When IrEuSi (I4₁md) is calculated with r2SCAN, the cell volume V (Z = 4) is 250.7 Å³ and the volume per atom is 20.89 Å³.